First-principles data

crystal & symmetry & theory & result \\
\hline
cubic CaZn & No. 221 & PBEsol & unit cell volume 47.15 Å³; number of atoms in the cell 2; volume per atom 23.57 Å³ \\
AuCuS & Cmcm & PBEsol & unit cell volume 214.4 Å³; number of atoms in the cell 12; volume per atom 17.87 Å³ \\
γ′-trinickel aluminide & No. 221 & PBE & unit cell volume (4 atoms) 45.44 Å³; volume per atom 11.36 Å³ \\
orthorhombic TiAuAl & No. 71 & PET-OMAD-S (machine-learned potential) & unit cell volume (Z = 4) 190.6 Å³ \\